First-principles data

Q: What does DFT-PBEsol give for tetragonal Ag1 Au3 Pd20 (No. 139) (+2.4% [110] uniaxial strain, lateral dimensions fixed)?
A: The N(E) within ~0.4 eV of E_F is 1.490 states/eV per atom, the energy relative to the unstrained structure is 6.051 meV atom⁻¹ and the uniaxial stress (tension positive) is 5.127 GPa.

Q: What does DFT (r2SCAN) give for the 3d core orbital of strontium in α-Sr2VO4 (No. 139) (reference: strontium, in space group 225)?
A: The initial-state core-level shift is -2.44 eV and the BE shift due to core-hole screening is 1.46 eV.

Task: estimate the LAK result for cubic Ba1 In2 (No. 227).
Answer: mean atomic volume 33.4 A^3/atom

Q: What does HISS give for the (11-20) face of rhombohedral As4 Hg1 In4 Se1 (No. 160) (8.6 Å slab)?
A: The calculated lowest direct bandgap is 1.742 eV.

Q: What does r2SCAN+rVV10 give for monoclinic K2 Np2 S6 V1 (No. 12)?
A: The electron band mass is 11.00 m_e.

Task: estimate the DFT (r2SCAN) result for cubic Ru1 Ti3 (No. 225) (remark: doubtful: the cells may be in different spin or electronic states, so their differences needn't come from the stated change).
Answer: N(E) within ~0.2 eV of E_F 1.729 states/eV per atom and mean carrier speed at the Fermi energy 2.987 10⁵ m/s

Q: What does r2SCAN+U give for Ca2NpVO6 (P21/c)?
A: The calculated minimum direct energy gap is 1.05 eV and the calculated electronic band gap E_g with SOC included is 0.92 eV.

Q: What does r2SCAN+rVV10 give for monoclinic Br8 La2 Sn1 (No. 12)?
A: The average Bader charge of La is 2.01 e, the average Bader charge of Sn is 1.20 e and the average Bader charge of Br is -0.65 e.

Q: What does DFT (r2SCAN) give for a randomly substituted solid solution of ScCo0.5Pt0.5Si (No. 62)?
A: The average magnitude of the local Co spin moment (atomic spheres) is 0.89 μB.

Q: What does r2SCAN+rVV10 give for Cs2Ag2HgCl6 (R-3m)?
A: The n(Cl 3p) per atom summed over filled states is 5.7 and the centre of gravity of the occupied Cl 3p states with respect to the top of the valence band is -2.12 eV.

Task: estimate the DFT (r2SCAN) result for rhombohedral Ag1 Au4 La1 Mg2 (No. 166).
Answer: product of resistivity and electron mean free path along the least favourable axis 23.3 ×10⁻¹⁶ Ω m²

Q: What does r2SCAN+U give for CoAl4B2O10 (P21/c)?
A: The average on-site force constant of Co is 254 N/m, the average on-site force constant of Al is 329 N/m, the average on-site force constant of B is 492 N/m and the average on-site force constant of O is 336 N/m.

Task: estimate the hybrid DFT (HSE06) result for the (01-11) surface of α-Mg3Bi2 (P-3m1) (ending in Bi over Mg, from the bulk band edges).
Answer: valence band maximum below the vacuum level 4.66 eV

Task: estimate the DFT (r2SCAN) result for tetragonal Ba1 Ir2 N2 Sr1 (No. 115).
Answer: CIE 1976 lightness 71, CIE 1976 a* coordinate 9, b* 3 and CIE 1976 a,b chroma 10

Q: What does PBEsol0 give for a Cr-for-Cu substitution in 3R-LaCuO2 (site fraction 1/8) (remark: doubtful: differences from other cells or methods may come from unequal k-meshes, smearings or other settings)?
A: The maximum site-projected spin moment is 3.415 μB.

Task: estimate the hybrid DFT (HSE06) result for substitutional B at the Al(001)/Si(001) interface, on the Si site (1.69×10¹⁴ atoms/cm²) (remark: a lone dopant may differ; an idealized interface; the same calculation in r2SCAN failed its lab check).
Answer: Schottky barrier height change for electrons relative to the clean interface 0.10 eV

Task: estimate the DFT (r2SCAN) result for the (110) face of C15 LaMg2 (No. 227) (LaMg-terminated, with Mg beneath).
Answer: work function Φ 3.10 eV

Q: What does r2SCAN+SOC give for tetragonal S2 Sr1 (No. 140)?
A: The σ_aa/τ at zero doping and T = 900 K is 0.00053 ×10¹⁸ per Ω m s and the ratio of c-axis electrical conductivity to relaxation time at 900 K without doping is 8.7e-05 ×10¹⁸ per Ω m s.

Q: What does r2SCAN+rVV10 with HSE06 band edges give for a Cd antisite on the Te site in tetragonal Cd4 Mg1 Te5 (No. 119) (2c position, (x, y, z) = (0, 0.5, 0.25), growth chemical potentials minimizing the defect's E_form) (remark: further charges may be stable)?
A: The defect formation energy at the valence band maximum (q = +2) is 0.25 eV, the defect formation energy at the valence band maximum (q = +1) is 1.22 eV, the defect formation energy at the valence band maximum (q = 0) is 2.14 eV, the defect formation energy at the valence band maximum (q = -1) is 3.77 eV and the defect formation energy at the valence band maximum (q = -2) is 5.83 eV.

Task: estimate the DFT (r2SCAN) result for orthorhombic C3 Ca3 Cl2 (No. 63).
Answer: bulk modulus 62 GPa

Q: What does DFT (r2SCAN) give for monoclinic As2 In1 Li1 O7 (No. 5)?
A: The electric field gradient V_zz at Li is 0.139 ×10²¹ V/m², the asymmetry parameter η of the Li EFG tensor is 0.88, the Li NQCC (absolute value) is 0.135 MHz, the highest-frequency Li NQR line is 0.075 MHz, the electric field gradient V_zz at In is 3.00 ×10²¹ V/m² and the asymmetry parameter η of the In EFG tensor is 0.31.

Q: What does DFT (r2SCAN) give for interstitial B in NiAs-type TiS?
A: The E_bind (single B interstitial) is -2.96 eV, the lattice volume expansion due to a single boron interstitial is 2.8 Å³ and the ΔM_tot of the cell on adding one B atom is 0.00 μB.

Q: What does r2SCAN+rVV10 give for Ruddlesden–Popper Ba3Sn2O7?
A: The splitting between the lowest and next conduction bands at the conduction band minimum is 1.75 eV, the smallest separation ΔE_min to the next band for near-edge hole states is 0.00 eV, the hole effective mass in the lightest direction is 2.26 m_e, the largest principal effective mass of holes is 4.18 m_e, the magnitude of the exchange splitting of the valence band edge is 0.00 eV and the vertical energy spacing from the valence band edge to the next band below is 0.38 eV.

Q: What does DFT (r2SCAN) give for Zn2InGa6 (P4/mmm)?
A: The CIE 1976 lightness is 96, the CIE 1976 a* coordinate is 0.00, the b* is 0.00 and the CIE 1976 a,b chroma is 0.00.